Within r2SCAN+D4, ScSeBr (Pmmn) is found to have a lowest optic-mode frequency ω$_{opt}$,min of 71 cm-1, an ω$_{max}$(Γ) with LO–TO splitting of 319 cm-1, a total width Δω of the hyperbolic spectral ranges of 121 cm-1 and an ω$_{min}$ of the polar optical modes of 73 cm-1.

YCuOS (P4/nmm) was studied in r2SCAN+rVV10, where its lowest optic-mode frequency ω$_{opt}$,min equals 58 cm-1, its ω$_{max}$(Γ) with LO–TO splitting equals 606 cm-1 and its total width Δω of the hyperbolic spectral ranges equals 305 cm-1.

Within r²SCAN, CaPt5 (P6/mmm) is found to have a lowest optic-mode frequency ω$_{opt}$,min of 52 cm-1, a frequency of the highest optical mode at q = 0 neglecting LO–TO splitting of 230 cm-1 and a local-mode frequency of calcium with the rest of the lattice clamped of 139 cm-1.

Ba$_{3}$Hg$_{2}$O$_{5}$ (P-3m1) was studied in r2SCAN+rVV10, where its lowest optic-mode frequency ω$_{opt}$,min equals 9 cm-1, its ω$_{max}$(Γ) with LO–TO splitting equals 717 cm-1 and its total width Δω of the hyperbolic spectral ranges equals 258 cm-1.